With r2SCAN+U, we obtain for potassium iron oxide (K12Fe24O41) in P-3m1 a V/N of 12.6 Å³/atom.